{"formula": "TaFeRh2", "sg": "P4/mmm", "xc": "DFT-LDA", "net moment [μB/atom]": 0.33}
{"formula": "LaMn2Sn2", "sg": "I4/mmm", "xc": "r2SCAN meta-GGA", "remark": "not the ground state", "net moment [μB/atom]": 1.61}
{"formula": "spessartine (Al2Mn3Si3O12)", "xc": "r2SCAN+U", "net moment [μB/atom]": 0.00}
{"formula": "Pd8Mn", "sg": "I4/mmm", "xc": "HSE06 hybrid DFT", "net moment [μB/atom]": 0.82}
{"formula": "Sc3CeS6", "sg": "P21/m", "xc": "r2SCAN meta-GGA", "net moment [μB/atom]": 0.10}
{"formula": "Sc18BiY8N27", "sg": "P-3m1", "xc": "r2SCANh", "net moment [μB/atom]": 0.00}
{"formula": "SrRb2B3CN2", "sg": "P1", "xc": "r2SCAN+rVV10", "net moment [μB/atom]": 0.00}
{"formula": "spinel Sc2MnS4", "xc": "r2SCAN meta-GGA", "net moment [μB/atom]": 0.00}
{"formula": "Cr5InS8", "sg": "P1", "xc": "r2SCAN meta-GGA", "net moment [μB/atom]": 0.00}
{"formula": "CdHgRh", "sg": "Pmmm", "xc": "r2SCAN+rVV10", "net moment [μB/atom]": 0.00}
{"formula": "Hf2As3Se", "sg": "P4mm", "xc": "r2SCAN+rVV10", "net moment [μB/atom]": 0.00}
{"formula": "Sn4CrTi2", "sg": "P-1", "xc": "r2SCAN meta-GGA", "net moment [μB/atom]": 0.01}
{"formula": "KNiH9C2O10", "sg": "P-1", "xc": "r2SCAN+U", "net moment [μB/atom]": 0.09}
{"formula": "thiospinel Rh2CuS4", "xc": "PBE+D3", "net moment [μB/atom]": 0.00}
{"formula": "Ir5Fe2Mn", "sg": "Pbam", "xc": "r2SCAN meta-GGA", "net moment [μB/atom]": 0.00}
{"formula": "TiMnSe4", "sg": "C2/m", "xc": "r2SCAN+rVV10", "net moment [μB/atom]": 0.51}
{"formula": "TaWMoCo5", "sg": "Amm2", "xc": "optB88-vdW", "net moment [μB/atom]": 0.11}
{"formula": "Zn6Fe", "sg": "Fm-3m", "case": "ε_biax = +1% in the (111) plane", "xc": "r2SCAN meta-GGA", "net moment [μB/atom]": 0.21}
{"formula": "Bi2PbSr", "sg": "P4/mmm", "xc": "r2SCAN+rVV10", "net moment [μB/atom]": 0.00}
{"formula": "C2H7MnO8P", "sg": "P21/c", "xc": "r2SCAN+U+rVV10", "net moment [μB/atom]": 0.00}
{"formula": "WScSr2O6", "sg": "R-3", "xc": "r2SCAN+U", "net moment [μB/atom]": 0.00}
{"formula": "Cr3ScAs3", "sg": "C2/m", "xc": "r2SCAN+rVV10", "remark": "the magnetic order is undecided", "net moment [μB/atom]": 0.64}
{"formula": "Al2Co6Ni3Ir", "sg": "P3m1", "xc": "PBEsol+SOC", "net moment [μB/atom]": 0.81}
{"formula": "SrGdAuTe2Se", "sg": "Cmcm", "xc": "r2SCAN+rVV10", "net moment [μB/atom]": 0.00}